Computed values

Within derived from HSE06, and from the study of self-trapping (r2SCAN, with the carrier's self-interaction removed), with any spin-orbit correction, Ge4 O12 Ti1 Zr3 [Pm] is found to have a theoretical band gap (including any spin-orbit correction) minus the self-trapped electron level depth of 2.29 eV.